Calculated properties

Crystal & Symmetry & Method & Remark & Result \\
\hline
Sc4FeAg3 & P4/mmm & DFT (r2SCAN) & - & density 6.09 g/cm^3 \\
CaBiAlO$_{4}$ & Cmcm, No. 63 & DFT (r2SCAN) & - & density 5.69 g/cm^3 \\
Mn2SiO6 & P42/mnm & r2SCAN+U & - & density 4.94 g/cm^3; E$_{compound}$ − E$_{competing}$ phases 53 meV/atom \\
amorphous 54.5Nb$_{2}$O$_{5}$·10.7Ta$_{2}$O$_{5}$·13.2ZnO·21.5TeO$_{2}$ & - & r2SCAN+rVV10 & a learned potential made the glass & density 4.968 g/cm^3; Young's modulus E 72.505 GPa; average cation coordination number 5.368; mean nearest-neighbour bond distance 1.964 Å; formation energy -2.603 eV per atom \\
Al$_{2}$MoSe$_{4}$ & C2/c, No. 15 & r2SCAN+rVV10 & - & density 4.42 g/cm^3; E$_{compound}$ − E$_{competing}$ phases 140 meV/atom; cohesive energy 4.21 eV per atom \\
SrLaNiTaO6 & Pc, #7 & r2SCAN+U & - & density 7.40 g/cm^3; E$_{compound}$ − E$_{competing}$ phases -6 meV/atom \\
amorphous Co$_{63}$Fe$_{19}$B$_{18}$ & - & DFT (r2SCAN) & a learned potential made the glass & density 8.17 g/cm^3 \\
TiNb$_{2}$Si$_{2}$ & P4/mbm, No. 127 & DFT (r2SCAN) & - & density 6.198 g/cm^3; mean nearest-neighbour distance 2.514 Å; lattice parameter a 6.667 Å; cell parameter along the c axis 3.494 Å; average distance from the Nb site to its 6 nearest neighbors 2.638 Å \\
YbCu2Mo3O12 & P21/m & r2SCAN+U & - & density 5.34 g/cm^3 \\
amorphous As$_{9}$Sb$_{19}$Se$_{72}$ & - & r2SCAN+rVV10 & a learned potential made the glass & density 4.79 g/cm^3 \\
Ba$_{4}$Sr$_{4}$Y$_{4}$Al$_{3}$SiO$_{17}$N$_{2}$F & P1, No. 1 & DFT (r2SCAN) & - & density 5.51 g/cm^3; E$_{compound}$ − E$_{competing}$ phases 51 meV/atom; cohesive energy 6.12 eV per atom \\
Li3H3ICl2Br3 & Cm & DFT (r2SCAN) & - & density 2.626 g/cm^3; mean nearest-neighbour distance 1.936 Å; lattice parameter a 7.196 Å; b lattice parameter 12.57 Å; cell parameter along the c axis 7.364 Å; β angle of the conventional unit cell 118.9 degrees \\
amorphous Ge$_{46}$Te$_{54}$ & - & r2SCAN+rVV10 & a learned potential made the glass & density 5.59 g/cm^3 \\
TaNbO$_{2}$N$_{2}$ & C2/m, No. 12 & DFT (r2SCAN) & - & density 6.84 g/cm^3; E$_{compound}$ − E$_{competing}$ phases 42 meV/atom; cohesive energy 6.96 eV per atom \\
SrAu$_{4}$Ga$_{2}$Al & R$\bar{3}$m, No. 166 & DFT (r2SCAN) & elastically unstable & density 10.7 g/cm^3 \\
Ti$_{4}$Ta$_{2}$Ge$_{5}$ & Ibam, No. 72 & DFT (r2SCAN) & - & density 8.51 g/cm^3; E$_{compound}$ − E$_{competing}$ phases 46 meV/atom; cohesive energy 5.49 eV per atom; DOS at the Fermi level 0.52 per eV per atom \\